DFT results

- Er2Co(SO4)2(TeO3)2 [P-1]: r²SCAN+U net magnetisation without the 4f contribution 3 μB per formula unit, non-4f contribution to the magnetisation 0.12 T
- DyMn2 [Cmcm]: r2SCAN meta-GGA net magnetisation without the 4f contribution 0.03 μB per formula unit, non-4f contribution to the magnetisation 0.005 T, spin polarization P at E_F (%, excl. 4f moments) 15